DFT results

formula, symmetry, system, functional, remark, result
zinc-blende CdTe, F-43m, As on Te's site next to a vacancy of Te, DFT (r2SCAN), -, E_b for (As(Te)–V(Te))^{•} formed from As(Te)′ + V(Te)^{••} (energy cost of separating the pair) 0.60 eV
monoclinic ZrO2, P2_1/c, F-Sr pair (F(i)–Sr(Zr)), hybrid DFT (HSE06), Sr_Zr–F_i(0) can rearrange into a lower defect; the host may rearrange around Sr_Zr–F_i(0); Sr_Zr–F_i can rearrange into a lower defect; the host may rearrange around Sr_Zr(0); the host may rearrange around F_i(0); F_i can rearrange into a lower defect, E_b for neutral defects (energy cost of separating the pair) 1.67 eV